rock-salt SrTe by r²SCAN+rVV10 and r²SCAN -> strongest Raman line efficiency 0 ×10⁻⁹ per cm per sr, total Raman efficiency 0 ×10⁻⁹ per cm per sr, mean electronic permittivity 5.37
B2 ScPt by DFT-r2SCAN -> strongest Raman line efficiency 0 ×10⁻⁹ per cm per sr, total Raman efficiency 0 ×10⁻⁹ per cm per sr